Computed values

PBEsol gives Ba2Pd6GaAs (R-3m) a volume of the conventional unit cell (hexagonal axes, Z = 3) of 639.6 Å³.
r2SCAN+rVV10 gives TiV3Pb2Ge2 (P3m1) a unit cell volume of 150.3 Å³ and a number of atoms in the cell of 8.
PET-OMat-S (machine-learned potential) gives Co2FePd2 (R3m) a unit-cell volume (hexagonal axes) of 195.6 Å³, a number of formula units Z of 3 and a volume per atom of 13.04 Å³.
MACE-MPA-0 (machine-learned potential) predicts that AgLi6Ni2 (C2/m) has a unit-cell volume (Z = 2) of 254.2 Å³.